{"formula": "K2PdO2", "sg": "Immm", "xc": "r2SCAN", "unit-cell volume (Z = 2) [Å³]": 160.7, "volume per atom [Å³]": 16.07}
{"formula": "monoclinic BiSbSe5Sn2", "sg": "Cm", "xc": "SevenNet-0 (machine-learned potential)", "volume of the conventional unit cell [Å³]": 539.1, "number of atoms in the cell": 18}
{"formula": "tetragonal CaAu2Ag2 intermetallic", "sg": "I4/mmm", "xc": "r2SCAN", "unit cell volume (10 atoms) [Å³]": 212.9}
{"formula": "rhombohedral hafnium zirconium sulfide HfZrS4", "sg": "R-3m", "xc": "r2SCAN", "conventional cell volume (hexagonal axes, 18 atoms) [Å³]": 350.4}
{"formula": "orthorhombic Cu2HgS2Se2Si", "sg": "Fmm2", "xc": "PBEsol", "cell volume (32 atoms) [Å³]": 653.9}
{"formula": "rhombohedral zirconium copper silicide Zr2Cu3Si", "sg": "R-3m", "xc": "PBEsol", "cell volume V (hexagonal axes) [Å³]": 263.2, "number of atoms in the cell": 18, "volume per atom [Å³]": 14.62}
{"formula": "Sc4AlN5", "sg": "R-3m", "xc": "PBE", "unit cell volume (hexagonal axes) [Å³]": 326.1, "number of formula units Z": 3, "volume per atom [Å³]": 10.87}
{"formula": "rhombohedral yttrium aluminum selenide Y2Al2Se", "sg": "R-3m", "xc": "PBEsol", "volume of the unit cell (hexagonal axes, 15 atoms) [Å³]": 335.0}